Simulation summary

When alpha-WSnO4 is calculated with r2SCAN+rVV10, the conventional cell volume is 325.0 Å³ and the number of formula units Z is 4.

When VZnInF6 (P312) is calculated with PET-OMat-S (machine-learned potential), the unit cell volume is 154.5 Å³ and the number of formula units Z is 1.

We ran SevenNet-l3i5+D3(BJ) (machine-learned potential) on Cs3SbO4 (Imm2) and found that its volume of the conventional unit cell (16 atoms) is 422.9 Å³ and its volume per atom is 26.43 Å³.

When ordered Sc0.5Al0.5N (P4/mmm) is calculated with DFT-PBEsol, the cell volume is 39.69 Å³ and the number of atoms in the cell is 4.

We ran DFT-r2SCAN on Ru2ReSb (I4/mmm) and found that its conventional cell volume is 123.9 Å³ and its number of atoms in the cell is 8.

When AgCu2CrCl6 (R-3) is calculated with DFT-PBE, the cell volume (hexagonal axes, Z = 3) is 653.1 Å³ and the volume per atom is 21.77 Å³.

We ran PBE+D3(BJ) on BiBr3 (P-3) and found that its unit cell volume (24 atoms) is 903.5 Å³ and its volume per atom is 37.64 Å³.

When Ni2CuAl3 (Pm) is calculated with MACE-MPA-0 (machine-learned potential), the conventional cell volume is 77.43 Å³ and the number of atoms in the cell is 6.